{"formula": "CsAtCl2", "sg": "R-3m", "xc": "HSE", "calculated E_g^dir [eV]": 3.38, "calculated E_g (with SOC) [eV]": 2.66, "calculated minimum direct band gap with spin-orbit coupling [eV]": 2.93}
{"formula": "ZrMg5", "sg": "C2/m", "xc": "r²SCAN", "ε′(633 nm)": -11, "ε_2 at 633 nm": 24}
{"formula": "Ga2SrSi2O8", "sg": "Pnma", "xc": "HSE", "calculated E_g^dir [eV]": 5.87, "calculated E_g (with SOC) [eV]": 5.87}
{"formula": "Au3Mn2", "sg": "I4/mmm", "xc": "r2SCAN+rVV10", "formation energy from the elements [eV atom⁻¹]": -0.32}
{"formula": "KN3H8", "sg": "C2221", "case": "electrons as charge carriers", "xc": "HSE06 + SOC", "600 K Seebeck coefficient when doped to 1e+18 carriers per cubic centimeter [μV K⁻¹]": -488, "600 K Seebeck coefficient when doped to 1e+19 carriers per cubic centimeter [μV K⁻¹]": -293, "600 K Seebeck coefficient when doped to 1e+20 carriers per cubic centimeter [μV K⁻¹]": -120}
{"formula": "C5H2N4", "sg": "Pca21", "xc": "r2SCAN+rVV10", "average volume of carbon atoms by Bader partitioning [Å^3]": 8.8, "average volume of hydrogen atoms by Bader partitioning [Å^3]": 2.4, "average volume of nitrogen atoms by Bader partitioning [Å^3]": 19.7}
{"formula": "CdLiFrTe2", "sg": "I-4m2", "xc": "r2SCAN+rVV10", "electron effective mass in the ab plane [m0]": 0.18, "electron effective mass along the c axis [m0]": 0.20}
{"formula": "Zr3Tl2OF12", "sg": "R-3m", "xc": "r²SCAN", "convex hull distance ΔE_hull [meV per atom]": 0.0, "cohesive energy (E_coh) [eV atom⁻¹]": 5.54, "crystal density [g/cm3]": 5.96, "formation energy with SOC [eV atom⁻¹]": -3.593}